Calculated properties

We ran r²SCAN+rVV10 on rhombohedral Sb1 Si1 Te3 [R-3] and found that its V$_{zz}$(Te) is 28.5 ×10²¹ V/m² and its quadrupole asymmetry parameter for tellurium is 0.22.
We ran r2SCAN meta-GGA on IrBiTe [P2$_1$3, #198] and found that its Fröhlich polaron constant α of conduction electrons is 0.166, its electron polaron binding energy E$_p$ is 3.2 meV, its electron polaron mass is 0.32 m_e, its hole Fröhlich coupling constant is 0.156, its binding energy E$_{pol}$ of a hole polaron is 3.0 meV and its hole polaron effective mass is 0.29 m_e.
We ran r2SCAN meta-GGA on Al$_3$NiLa [I4mm, #107] and found that its unscreened Drude plasma energy is 4.49 eV, its minimum unscreened plasma energy over polarizations is 4.24 eV, its position of the lowest plasmon resonance is 13.89 eV, its −ε$_1$/ε$_2$ at 633 nm is 0.09, its solar absorptance of an opaque sample is 42 % and its daylight transmission at 10 nm thickness is 25 %.
When Ni$_7$V [Fm$\bar{3}$m, #225] (biaxial ε$_∥$ = +3%, (001) plane) is calculated with DFT (PBEsol), the magnetization M is 0.20 μ_B/atom.